Computed values

r2SCAN predicts that v<sub>Ga</sub><sup>0</sup> in cubic F<sub>6</sub>GaY (space group No. 225) (cell size N<sub>atoms</sub> = 32) has an average nearest-neighbor outward relaxation at the defect site of -0.051 Å and a maximum host-atom displacement Δr<sub>max</sub> of 0.051 Å. r2SCAN predicts that v<sub>As</sub><sup>0</sup> in orthorhombic AsGa<sub>3</sub>Sb<sub>2</sub> (space group No. 25) (cell size N<sub>atoms</sub> = 24) (remark: doubtful: a label or description may not fit the structure that was computed) has an average nearest-neighbor outward relaxation at the defect site of -0.630 Å. r2SCAN gives v<sub>Cu</sub><sup>0</sup> in L12 Cu<sub>3</sub>Pt (cell size N<sub>atoms</sub> = 32) an average nearest-neighbor outward relaxation at the defect site of -0.022 Å and a maximum host-atom displacement Δr<sub>max</sub> of 0.034 Å. r2SCAN gives a neutral In-on-Ga antisite (site 2 of 3) in InGa5P6 (space group P2) (24-atom cell) an average nearest-neighbor outward relaxation at the defect site of 0.126 Å and a maximum host-atom displacement Δr<sub>max</sub> of 0.132 Å. r2SCAN predicts that a neutral Zr-on-Hf antisite (site 2 of 2) in Hf4ZrTiN6 (space group P3) (36-atom cell) has an average nearest-neighbor outward relaxation at the defect site of 0.019 Å and a maximum host-atom displacement Δr<sub>max</sub> of 0.020 Å. r2SCAN predicts that Cu<sub>Ti</sub><sup>0</sup> in rhombohedral CrCu<sub>2</sub>S<sub>8</sub>Ti<sub>3</sub> (space group No. 166) (cell size N<sub>atoms</sub> = 28) (remark: not the ground state) has an average nearest-neighbor outward relaxation at the defect site of -0.004 Å and a maximum host-atom displacement Δr<sub>max</sub> of 0.078 Å. r2SCAN gives v<sub>Ni</sub><sup>0</sup> in Ni (cell size N<sub>atoms</sub> = 27) an average nearest-neighbor outward relaxation at the defect site of -0.028 Å and a maximum host-atom displacement Δr<sub>max</sub> of 0.028 Å. r2SCAN predicts that a neutral Zr-on-Sn antisite in HfZrSn2S8 (space group C2/m) (24-atom cell) has an average nearest-neighbor outward relaxation at the defect site of -0.003 Å and a maximum host-atom displacement Δr<sub>max</sub> of 0.067 Å.